DFT results

Calculations on AgZn3 (P-6m2) with DFT (PBE) yield a unit cell volume (Z = 1) of 62.72 Å³. Calculations on Ge2 Hf1 Si2 Ti1 (C2) with DFT (PBE) yield a unit cell volume of 194.5 Å³ and a number of formula units Z of 2. With DFT-LDA, we obtain for tin lead oxide (SnPbO3) (Amm2) a unit cell volume of 132.6 Å³ and a number of formula units Z of 2. With DFT (PBEsol), we obtain for cadmium zinc selenide (Cd2Zn3Se5) (R3m) a unit cell volume (hexagonal axes) of 737.3 Å³ and a number of formula units Z of 3.